Simulation summary

Task: estimate the r²SCAN+rVV10 result for thortveitite-structured Y2Si2O7(110) covered by Pt(001).
Answer: interfacial separation 2.06 Å

Task: estimate the r²SCAN+rVV10 with HSE06 band edges result for the point defect Sb_Si in chalcopyrite Sb2SiZn (remark: further charges may be stable).
Answer: zero-phonon line (ZPL) for hole capture at q = 0 0.76 eV, relaxation energy for hole capture in charge state 0 0.12 eV, ⟨ħω⟩ (h⁺ capture, initial q = 0) 17 meV, S (Huang–Rhys, lower bound) for h⁺ capture at q = 0 7.1, classical barrier height Eb for nonradiative h⁺ capture at q = 0 0.83 eV and PL peak position for radiative hole capture by the 0 charge state 0.64 eV

Task: estimate the r²SCAN result for Al32Fe15 in No. 123 (remark: the magnetic order is undecided).
Answer: total magnetic moment per atom 0.03 μ_B/atom

Q: What does r²SCAN give for Ge2Ni4Si2Ti3 in No. 71?
A: The position of the reflectivity dip is 720 nm and the reflectivity at the dip wavelength is 52 %.

Task: estimate the GGA-PBEsol result for AlNb3Ru4 in No. 65.
Answer: wavenumber of the lowest-lying optical phonon at the Brillouin zone centre (negative if imaginary) 60.87 1/cm

Q: What does r²SCAN give for LaIr2Ge2 in I4/mmm?
A: The ρ is 11.86 g/cm3, the E_hull (compound itself excluded from the hull) is 10 meV/atom, the atomization energy per atom is 6.05 eV per atom and the D(EF) is 0.31 per eV per atom.

Q: What does r²SCAN give for O4SbV in No. 109?
A: The bulk modulus K is 218 GPa.

Q: What does r²SCAN with HSE06 band edges give for an Au3Cu/AlN(0001) stack (remark: this method failed its lab check)?
A: The Ec − EF at the interface is 2.20 eV and the EF − Ev at the interface is 3.41 eV.

Task: estimate the r²SCAN result for the neutral point defect v_Cr (site 2 of 2) in C2Cr2MoNb in No. 99 (24-atom supercell).
Answer: near-Fermi-level density of states (DOS, window half-width ≈ 0.4 eV) 0.563 states/eV per atom

Q: What does r²SCAN+rVV10 shifted to the HSE06 gap give for F3HTl2 in No. 71?
A: The static index of refraction (electronic only) is 1.84, the ε_inf is 3.39, the refractive index at 589 nm is 1.89, the optical anisotropy Δn in the long-wavelength limit is 0.102, the birefringence at a wavelength of 589 nm is 0.121 and the constringence is 22.

Q: What does r²SCANh give for In3S6Sc in No. 146 (remark: the crystal is unstable)?
A: The reaction energy for loss of solid sulfur is 0.758 eV per S atom.

Task: estimate the r²SCAN result for the (01-12) surface of Rb2LiGaF6 in R-3m (ending in Rb over F).
Answer: surface energy 0.34 J m⁻²